DFT results

Crystal & Symmetry & Case & Theory & Binding energy of one added H atom [eV] & Volume that one added H atom takes up [Å³] & Change of the cell's net moment with one H atom added [μB] \\
\hline
ZrTa$_{3}$C$_{4}$ & Pm$\bar{3}$m, no. 221 & H interstitial (H$_{\mathrm{i}}$) & r2SCAN & -1.85 & 3.5 & 0.00 \\